Calculated properties

a rhombohedral BaTiO$_{3}$(11$\bar{2}$0) slab [#160] (terminated by a half-occupied layer of O, with BaTiO beneath, from the bulk band edges) was studied in r²SCAN, where its E$_{vac}$ − E$_{VBM}$ equals 6.23 eV. Within r²SCAN+rVV10, a Bi$_{4}$Sb$_{2}$S$_{9}$(11$\bar{2}$) slab [#15] (terminated by 3 S, with 3 S and Bi$_{4}$Sb$_{2}$ beneath, from the bulk band edges) is found to have an E$_{vac}$ − E$_{VBM}$ of 5.32 eV. Within HSE06, the (001) surface of TiSe3 [P21/m] (ending in 2 Se over Ti, from the bulk band edges) is found to have an E$_{vac}$ − E$_{VBM}$ of 5.20 eV. Within HSE06, a SrCu(OH)$_{4}$·H$_{2}$O(10$\bar{1}$) slab [#13] (H-terminated, with a half-occupied layer of O and Cu beneath, from the bulk band edges) is found to have an E$_{vac}$ − E$_{VBM}$ of 6.16 eV. The (0001) surface of WMoS4 [P-3m1] (ending in S over W, S, S and Mo, from the bulk band edges) was studied in r²SCAN+rVV10, where its E$_{vac}$ − E$_{VBM}$ equals 5.35 eV. an ordered GeTe$_{0.75}$Se$_{0.25}$(11$\bar{2}$0) slab [#160] (terminated by a half-occupied layer of Te, with Ge beneath, from the bulk band edges) was studied in r²SCAN+rVV10, where its E$_{vac}$ − E$_{VBM}$ equals 4.55 eV. Within r²SCAN, a rhabdophane-type NdPO$_{4}$(10$\bar{1}$0) slab (terminated by 2 O, with 2 O and Nd$_{2}$P$_{2}$ beneath, from the bulk band edges) (remark: 4f levels left out) is found to have an E$_{vac}$ − E$_{VBM}$ of 7.79 eV. The (111) surface of wallisite (TlPbCuAs₂S₅) was studied in r²SCAN+rVV10, where its E$_{vac}$ − E$_{VBM}$ equals 4.92 eV.